First-principles data

ZrNi2Zn (Fm-3m, No. 225)
functional: r²SCAN
4d-projected local density of states at the Fermi level per eV per zirconium atom: 0.76
3d-projected local density of states at the Fermi level per eV per nickel atom: 0.60
3d-projected local density of states at the Fermi level per eV per zinc atom: 0.010

Na14Zn2S9 (P-3)
functional: r²SCAN
average Bader charge of Na: 0.84 e
average Bader charge of Zn: 0.91 e
average Bader charge of S: -1.50 e

Cs3SrHg2F9 (P-3m1, No. 164)
functional: r²SCAN
electron effective mass for density of states calculations: 0.55 m_e
effective density of states in the conduction band at 300 K: 1e+19 cm^-3
energy separation between the two lowest conduction bands: 2.34 eV
hole effective mass mh*: 2.1 m_e
density-of-states mass md* for holes: 10 m_e
NV (300 K): 8.4e+20 cm^-3

C6H8FeN8O2S2 (C2/c, No. 15)
functional: HSE
theoretical energy gap: 3.1 eV

La2MgNi4Sb3 (P-4m2)
functional: r²SCAN
5d-projected local density of states at the Fermi level per eV per lanthanum atom: 0.78
4f-projected local density of states at the Fermi level per eV per lanthanum atom: 0.097
3d-projected local density of states at the Fermi level per eV per nickel atom: 0.50
5s-projected local density of states at the Fermi level per eV per antimony atom: 0.022
5p-projected local density of states at the Fermi level per eV per antimony atom: 0.28

AgIrO4 (P-1, No. 2)
functional: r²SCAN
ΔEf: -0.5 eV atom⁻¹

C6H4ClNO (P2_1, No. 4)
functional: GW (G0W0@r2SCAN)
theoretical energy gap: 2.2 eV

CrFeSb (F-43m, No. 216)
functional: r²SCAN
electron occupation of the 5p subshell per antimony atom: 3.9
mean energy of the filled antimony 5p states measured from the Fermi level: -3.81 eV

BaHfP2O8 (C2/m, No. 12)
functional: GGA-PBEsol
lowest optical phonon frequency at Γ (imaginary shown as negative): 27.91 cm^-1

In3AlP3As (Cm, No. 8)
functional: GGA-PBEsol
ΔEf: -0.3 eV atom⁻¹

α-Mg2C3(011) surface, Mg termination above C
functional: r²SCAN
surface energy γ: 0.9 J/m²

Co3Rh2Pt2 (C2/m, No. 12)
functional: r²SCAN
normalized volume derivative of the magnetic moment, (V/M)(dM/dV): 0.83
bulk modulus: 224 GPa

La2CoN3 (Immm, No. 71)
functional: HSE
theoretical energy gap: 0.0 eV

YVIr2Sb2 (Pmn2_1, No. 31)
functional: PET-MAD-S 1.6 (machine-learned potential)
B0: 125 GPa

Y3ScO6 (R-3, No. 148)
functional: MACE-MPA-0 (machine-learned potential)
atomic volume: 14 Å^3/atom

Ti9Te16 (P2/m, No. 10)
functional: r2SCAN+rVV10
density of states at the Fermi level with spin-orbit coupling: 0.53 per eV per atom